Calculated properties

With HSEsol, we obtain for Cs2PdBr5 (P4/mmm) a conventional cell volume (Z = 2) of 589.6 Å³ and a volume per atom of 36.85 Å³.
With r2SCAN meta-GGA, we obtain for Ti9O2N8 (C2/m) a unit cell volume of 750.1 Å³, a number of atoms in the cell of 76 and a volume per atom of 9.870 Å³.